Calculated properties

Calculations on Ta4AlC3 (P63/mmc) with r2SCAN yield an elastic stiffness constant C11 of 486 GPa, an elastic stiffness constant C12 of 136 GPa, an elastic stiffness constant C13 of 143 GPa, an elastic stiffness constant C33 of 444 GPa and an elastic stiffness constant C44 of 144 GPa. With r2SCAN shifted to the HSE06 gap, we obtain for Sr3Ga2HfO8 (P-3m1) a long-wavelength limit of the optical refractive index n∞ of 1.85, a clamped-ion dielectric permittivity ε(∞) of 3.43, a refractive index at a wavelength of 589 nm of 1.88, a long-wavelength refractive-index anisotropy of 0.069, a Δn at 589 nm of 0.071 and a constringence of 42. With r2SCAN+rVV10, we obtain for the AlGaN2(010) (Pmc2_1)/W(100) (Im-3m) interface (remark: this method missed its lab check) a static relative permittivity of the film normal to the interface of 8.76. Calculations on NiCu2Au (Pmmm) with r2SCAN yield an average Bader volume per Ni atom of 11.5 Å³, an average Bader volume per Cu atom of 10.9 Å³ and an average Bader volume per Au atom of 17.5 Å³. Calculations on ZrFeRhAl (F-43m) with r2SCAN yield a distance to the convex hull of 93 meV per atom, an atomization energy per atom of 5.46 eV atom⁻¹ and a crystallographic density Dx of 7.80 g/cm3. Calculations on Cs2ZnCl4 (Pnma) with r2SCAN+rVV10 yield a maximum phonon frequency of 318 cm-1, a maximum ωLO(Γ) of 315 cm-1, an average phonon frequency of 120 cm-1, a ΘD from the first moment of the phonon DOS of 231 K, a widest phononic band gap of 118 cm-1 and a vibrational zero-point energy of 22.4 meV per atom. Calculations on free holes in LaY3Sc4O12 (Pm) with r2SCAN+SOC yield a thermopower at 900 K for a doping level of 1e+18 cm⁻³ of 824 uV/K, a thermopower at 900 K for a doping level of 1e+19 cm⁻³ of 626 uV/K, a thermopower at 900 K for a doping level of 1e+20 cm⁻³ of 428 uV/K and a thermopower at 900 K for a doping level of 1e+21 cm⁻³ of 236 uV/K. With r2SCAN, we obtain for ZnGaON (Pca2_1) a refractive index for polarisation parallel to the a-axis of 2.202, a refractive index for polarisation parallel to the b-axis of 2.168 and an index of refraction for c-polarized light of 2.226. Calculations on KGdZnTe3 (Cmcm) with r2SCAN yield a mean atomic volume of 34.0 Å3/atom. With r2SCAN, we obtain for ScMn2Ni9 (P4/mmm) a Mn NQCC (absolute value) of 2.96 MHz and a highest nuclear quadrupole resonance frequency of manganese of 0.888 MHz. Calculations on Ca2AlVO5 (Cm) (at 300 K) with r2SCAN+U yield a lattice thermal conductivity (κl) along [100] of 4.3 W/m·K, a lattice thermal conductivity along the b axis of 3.2 W/m·K and a LTC along the c-axis of 4.4 W/m·K. Calculations on Ca3V2O3S4 (P6_3) (T = 300 K) with r2SCAN yield a 100 × F_cubic/F_harmonic at classical thermal displacements of 17, a % of heat-carrying phonon scattering from 4ph processes of 9 and a wave-like tunneling share of κL in percent of 26. Calculations on Cd3Al2S5Se (R3) with PBEsol yield an effective mass of electrons of 0.22 mₑ. Calculations on GaSb (P4_2/mnm) with r2SCAN+rVV10 yield an electron DOS effective mass of 0.32 mₑ, a Nc at room temperature of 4.5e+18 cm^-3, an energy separation to the next conduction band of 0.00 eV, an effective mass of holes of 0.38 mₑ, a hole DOS effective mass of 0.81 mₑ and an effective density of states at the valence band edge at room temperature of 1.8e+19 cm^-3. Experimentally, GaSb (F-43m) has a hole mass of 0.06 m_e (smallest effective mass). With r2SCAN, we obtain for KPdF6 (R-3m) an unscreened Drude plasma frequency ħω_p of 0.88 eV, a minimum unscreened ħω_p over polarizations of 0.74 eV, an energy of the lowest-lying plasmon of 0.68 eV, a transparency bandwidth above the plasmon resonance of 0.22 eV, a solar absorptance of an opaque sample of 88 % and a light transmittance τv of a 10 nm layer of 95 %. With r2SCAN, we obtain for Y6MnAl2 (P-62m) an electric field gradient (EFG) Vzz at manganese nuclei of 4.07 ×10²¹ V/m², an EFG asymmetry parameter η at the Mn site of 0.00, a Mn NQCC (absolute value) of 32.5 MHz, a highest nuclear quadrupole resonance frequency of manganese of 9.75 MHz, an electric field gradient (EFG) Vzz at aluminum nuclei of 3.47 ×10²¹ V/m² and an EFG asymmetry parameter η at the Al site of 0.00. With r2SCAN+rVV10, we obtain for CdIn4Br6 (P4/mnc) (remark: without LO-TO splitting) a highest-frequency Γ mode without LO–TO splitting of 170 cm-1. Calculations on ordered HfS1.5Se0.5 (Pm) (-2.25% biaxial strain parallel to (100)) with rVV10 yield a strain-induced change in total energy of 11.85 meV per atom and a mean in-plane stress σ∥ (positive = tensile) of -3.714 GPa. With r2SCAN, we obtain for AgSF (P-1) an absorptive part of the interband relative permittivity at 0.5 eV of 40, an absorptive part of the interband relative permittivity at 0.75 eV of 18, an absorptive part of the interband relative permittivity at 1 eV of 11, an absorptive part of the interband relative permittivity at 1.25 eV of 4.6, an absorptive part of the interband relative permittivity at 1.5 eV of 3.9 and an absorptive part of the interband relative permittivity at 2 eV of 6.5. Calculations on Ba2ZnTeO6 (Fm-3m) with r2SCAN yield an optical dielectric constant calculated with r2SCAN of 4.28. With r2SCAN, we obtain for Mn2WSe4 (P1) (at 600 K) a 100 × F_cubic/F_harmonic at classical thermal displacements of 27, a % of heat-carrying phonon scattering from 4ph processes of 6 and a wave-like tunneling share of κL in percent of 9. With r2SCAN+SOC, we obtain for free holes in wulfenite (PbMoO4) a thermopower at 900 K for a doping level of 1e+18 cm⁻³ of 796 uV/K, a thermopower at 900 K for a doping level of 1e+19 cm⁻³ of 597 uV/K, a thermopower at 900 K for a doping level of 1e+20 cm⁻³ of 399 uV/K and a thermopower at 900 K for a doping level of 1e+21 cm⁻³ of 200 uV/K. Calculations on KCdSb (P4/nmm) with r2SCAN+rVV10 yield a mean atomic volume of 31.4 Å3/atom. With HSE06, we obtain for Zn3Fe4Mo6O24 (P-1) a theoretical smallest valence-to-conduction band separation at the same k-point of 1.65 eV. Calculations on Er3CrS6 (Pnnm) (T = 300 K) with r2SCAN yield a lattice thermal conductivity κL of 2.6 W/m·K, an isotopically pure κph of 2.7 W/m·K, a κ_lat (grain size 100 nm) of 1.9 W/m·K, a lattice heat diffusivity of 1.4 mm²/s, a CV of 1.94 MJ/(m³ K) and an anharmonic linewidth/frequency (heat-capacity-weighted, %) of 1.6. Calculations on Ca6SnO8 (Fm-3m) with r2SCAN yield a Raman shift Δν̃ of the most intense peak of 544 cm-1, an area % of the strongest Raman peak of 79, an absolute Raman scattering efficiency of the strongest line of 60 ×10⁻⁹ per cm per sr, a total Raman scattering efficiency of 76 ×10⁻⁹ per cm per sr and a ⟨ε∞⟩ of 3.35. Calculations on Na3LaCl6 (R3) with r2SCAN yield a mean atomic volume of 27.4 Å3/atom. Calculations on Nb2Pt (I4/mcm) (external pressure of 6 GPa) with PET-MAD-S 1.6 (machine-learned potential) (remark: without LO-TO splitting) yield a highest-frequency Γ mode without LO–TO splitting of 278 cm-1. With r2SCAN, we obtain for YSc2ZnO (P4/mmm) a volume-normalised absorption cross-section of a small spherical particle in water over 400–700 nm of 19 μm²/μm³ and a volume-normalised absorption cross-section of a small spherical particle in water over 700–1350 nm of 4.1 μm²/μm³. With r2SCAN+rVV10, we obtain for C11H12CoN2O4 (P-1) an elastic stiffness constant C44 of 6.1 GPa, an elastic stiffness constant C55 of 7.4 GPa, an elastic stiffness constant C66 of 8.7 GPa, an elastic stiffness constant C14 of -1.5 GPa, an elastic stiffness constant C15 of 2.8 GPa and an elastic stiffness constant C16 of -1.2 GPa. With r2SCAN, we obtain for Fe3GaB (C2/m) a relative change in magnetic moment per unit volumetric strain, (dM/M)/(dV/V) of 0.66 and a bulk modulus (K) of 163 GPa. Calculations on BaMo2O6(SeO3) (P2_1) with HSE06 yield a theoretical smallest valence-to-conduction band separation at the same k-point of 4.66 eV and a theoretical band gap in the presence of spin-orbit coupling of 4.63 eV.